Simulation summary

r2SCAN+rVV10 predicts that Ba2SrCaS4 (P2/m) (at 600 K) has a cubic forces at classical thermal displacements percent of harmonic of 25, a four phonon percent of heat carrying phonons scattering of 11 and a tunnelling percent of conductivity of 7.
DFT-r2SCAN predicts that ordered Ge$_{0.5}$Si$_{0.5}$O$_{2}$ (P3$_{1}$21) (at 600 K) has a cubic forces at classical thermal displacements percent of harmonic of 20, a four phonon percent of heat carrying phonons scattering of 36 and a tunnelling percent of conductivity of 23.
DFT-r2SCAN predicts that γ-sodium aluminum dioxide (at 300 K) has a cubic forces at classical thermal displacements percent of harmonic of 16, a four phonon percent of heat carrying phonons scattering of 13 and a tunnelling percent of conductivity of 14.
r2SCAN+rVV10 predicts that BaSe$_{2}$S (P$\bar{4}$2$_{1}$m) (at 300 K) has a cubic forces at classical thermal displacements percent of harmonic of 22, a four phonon percent of heat carrying phonons scattering of 10 and a tunnelling percent of conductivity of 7.
DFT-r2SCAN gives Ag2CuTaS4 (Pmn21) (at 300 K) a cubic forces at classical thermal displacements percent of harmonic of 22, a four phonon percent of heat carrying phonons scattering of 28 and a tunnelling percent of conductivity of 25.
DFT-r2SCAN gives NaGe3P3 (Pmc21) (at 600 K) a cubic forces at classical thermal displacements percent of harmonic of 23, a four phonon percent of heat carrying phonons scattering of 23 and a tunnelling percent of conductivity of 8.
r2SCAN+U+rVV10 gives CsNiI$_{3}$ (P6$_{3}$/mmc) (at 300 K) a cubic forces at classical thermal displacements percent of harmonic of 28, a four phonon percent of heat carrying phonons scattering of 22 and a tunnelling percent of conductivity of 13.
DFT-r2SCAN predicts that CaHf(BO$_{3}$)$_{2}$ (R$\bar{3}$) (at 600 K) has a cubic forces at classical thermal displacements percent of harmonic of 19, a four phonon percent of heat carrying phonons scattering of 9 and a tunnelling percent of conductivity of 12.
r2SCAN+rVV10 predicts that SrSe2 (I4/mcm) (at 300 K) has a cubic forces at classical thermal displacements percent of harmonic of 20, a four phonon percent of heat carrying phonons scattering of 9 and a tunnelling percent of conductivity of 5.
r2SCAN+rVV10 predicts that CsLuCdTe$_{3}$ (Cmcm) (at 300 K) has a cubic forces at classical thermal displacements percent of harmonic of 22, a four phonon percent of heat carrying phonons scattering of 13 and a tunnelling percent of conductivity of 6.
r2SCAN+U gives 2H-silver cobaltite (P6$_{3}$/mmc) (at 600 K) a cubic forces at classical thermal displacements percent of harmonic of 20, a four phonon percent of heat carrying phonons scattering of 13 and a tunnelling percent of conductivity of 0.00.
DFT-r2SCAN predicts that monoclinic dibarium magnesium disilicate (at 600 K) has a cubic forces at classical thermal displacements percent of harmonic of 21, a four phonon percent of heat carrying phonons scattering of 13 and a tunnelling percent of conductivity of 26.